Simulation summary

Task: estimate the r2SCAN+rVV10 result for Cs3Sb2Br9 (space group P-3m1).
Answer: D_calc 4.41 g/cm³, energy relative to the most stable decomposition products -34 meV atom⁻¹ and E_coh 2.87 eV/atom